{"compound": "DyRu2Zn20", "space_group": "Fd-3m, No. 227", "method": "DFT (r2SCAN)", "volume per atom [Å^3/atom]": 15.1}